r²SCAN+rVV10 predicts that Tl6IBr5 (space group C2/m) has a mean Bader atomic volume of thallium of 33.0 Å³, a mean Bader atomic volume of iodine of 48.9 Å³ and a mean Bader atomic volume of bromine of 39.0 Å³.
HSE06 with spin–orbit coupling gives electrons in the conduction band of ordered PbZr0.5Ti0.5O3 (space group Cm) a S (300 K, doping 1e+18 cm⁻³) of -491 μV/K, a S (300 K, doping 1e+19 cm⁻³) of -295 μV/K, a S (300 K, doping 1e+20 cm⁻³) of -122 μV/K and a S (300 K, doping 1e+21 cm⁻³) of -37 μV/K.